Simulation summary

r²SCAN+U gives SrFe2(SeO3)4 (P2/m) a mean field temperature of 44 K and a Curie Weiss temperature of -47 K.
r2SCAN meta-GGA predicts that Ba2Cu2SbO6 (C2/m) has a mean field temperature of 91 K, a Curie Weiss temperature of 91 K and a magnon bandwidth of 184 meV.
r2SCAN meta-GGA gives vanadium disulfide (P63mc) a mean field temperature of 550 K, a Curie Weiss temperature of 550 K and a magnon bandwidth of 438 meV.
r²SCAN+U gives Ca2ZrVO6 (calcium zirconium vanadium oxide) (C2/m) a mean field temperature of 27 K and a Curie Weiss temperature of -25 K.
r²SCAN+U+rVV10 predicts that RbKNiBr4 (rubidium potassium nickel bromide) (P21/m) has a mean field temperature of 13 K and a Curie Weiss temperature of -14 K.
r2SCAN meta-GGA predicts that intermetallic RhPt3Cu2 (P4/mmm) has a mean field temperature of 505 K, a Curie Weiss temperature of 455 K and a magnon bandwidth of 705 meV.
r²SCAN+U gives SrVO3 (P21/m) a mean field temperature of 87 K, a Curie Weiss temperature of 87 K, a magnon bandwidth of 70 meV, a spin wave stiffness of 13 meV Å² and an exchange stiffness of 0.07 pJ/m.
r2SCAN meta-GGA predicts that V4Ru5Si (P4/mmm) has a mean field temperature of 405 K and a Curie Weiss temperature of 405 K.
r2SCAN meta-GGA predicts that ThCr2Si2-type KNi2Se2 (I4/mmm) has a mean field temperature of 792 K, a Curie Weiss temperature of 792 K and a magnon bandwidth of 702 meV.
r2SCAN meta-GGA predicts that Ca5MnP4 (calcium manganese phosphide) (Cm) has a mean field temperature of 237 K, a Curie Weiss temperature of -257 K, a magnon bandwidth of 26 meV, a fastest magnon speed of 16 km/s and a slowest magnon speed of 0.61 km/s.
r2SCAN meta-GGA gives intermetallic CaFe2Al9 (P6/mmm) a mean field temperature of 275 K and a magnon bandwidth of 292 meV.
r2SCAN meta-GGA predicts that VMoTe4 (Cm) has a mean field temperature of 136 K, a Curie Weiss temperature of 54 K and a magnon bandwidth of 168 meV.
r2SCAN meta-GGA gives Sr2BiFeO5 (strontium bismuth iron oxide) (Cmc21) a mean field temperature of 587 K, a Curie Weiss temperature of -582 K, a magnon bandwidth of 64 meV and a fastest magnon speed of 34 km/s.
r²SCAN+U gives La3VO5(OH)3 (P21/m) a mean field temperature of 1.9 K and a Curie Weiss temperature of 1.9 K.